DFT results

crystal & symmetry & method & result \\
\hline
LaRhSi & P2$_{1}$3, No. 198 & r2SCAN & conventional cell volume 261.1 Å³; number of atoms in the cell 12; volume per atom 21.76 Å³ \\
HfZrS$_{4}$ & I$\bar{4}$m2, No. 119 & PBE & conventional cell volume 289.0 Å³; number of atoms in the cell 12; volume per atom 24.08 Å³ \\
HgAl$_{2}$S$_{4}$ & Fd$\bar{3}$m, No. 227 & r2SCAN & conventional cell volume (Z = 8) 1098 Å³; volume per atom 19.61 Å³ \\
Ni10AlGaAs2 & I4/mmm & r2SCAN & conventional cell volume 332.5 Å³; number of formula units Z 2 \\
AuAg & P63/mmc & PBE & conventional cell volume (4 atoms) 85.32 Å³ \\
Ti3CBi & Cmcm & r2SCAN+rVV10 & conventional cell volume (Z = 4) 319.6 Å³ \\
Ga$_{3}$NAs$_{2}$ & I$\bar{4}$m2, No. 119 & CHGNet 0.3.0+D3(BJ) (machine-learned potential) & conventional cell volume 220.4 Å³; number of atoms in the cell 12 \\
MgZnF$_{4}$ & I4$_{1}$/amd, No. 141 & PET-OMat-S+D3(BJ) (machine-learned potential) & conventional cell volume (24 atoms) 251.3 Å³ \\